DFT results

## wurtzite AlP, carriers: electrons
PBEsol, with HSE06's band energies results
acoustic phonons' share of the electrons' resistance, to the nearest 5%: 40 %
electrons' density-of-states mass on HSE06's bands: 1.05 mₑ
valley factor of the electrons: 5.8